compound  symmetry  theory  unit cell volume [Å³]  number of formula units Z
Ga$_{3}$PAs$_{2}$  C2/m  SevenNet-l3i5 (machine-learned potential)  223.4  2